Calculations on PtTiSi (F-43m) with GW (G₀W₀@r²SCAN) yield a calculated band gap of 1.37 eV.

Calculations on CuPt14Ge (P2/m) with r²SCAN yield a calculated band gap of 0.00 eV.

With HSE06, we obtain for NdLaTe3 (Pnma) (remark: 4f levels left out) a calculated band gap of 0.48 eV.

With HSE06, we obtain for WGe2 (I4/mmm) (-2.4% biaxial strain in the (110) plane) a calculated band gap of 0.00 eV.

With HSE06, we obtain for C3H19NNa2O12P2 (P-1) a calculated band gap of 6.24 eV.

With r²SCAN+rVV10, we obtain for Zn2Ba2P3 (C2/m) a calculated band gap of 0.22 eV.

With HSE06, we obtain for CdHgNaF6 (Pc) a calculated band gap of 1.85 eV.

With rVV10, we obtain for Sn2HfSe6 (C2/m) a calculated band gap of 0.00 eV.

Calculations on ordered Hg0.2Cd0.6Zn0.2Te (R3m) with r²SCAN0 yield a calculated band gap of 1.94 eV.

With r²SCAN, we obtain for Mn2IrSi (F-43m) a calculated band gap of 0.00 eV.

With r²SCAN+rVV10, we obtain for PtBiAgTe3 (Pnma) a calculated band gap of 0.00 eV.

With DD-RSH-CAM with spin-orbit coupling, we obtain for La2MgO2Se2 (Ibam) a calculated band gap of 4.44 eV.